Calculations on ZrCuGa5 [P4/mmm] with GGA-PBEsol yield a conventional cell volume (7 atoms) of 115.4 Å³ and a volume per atom of 16.49 Å³.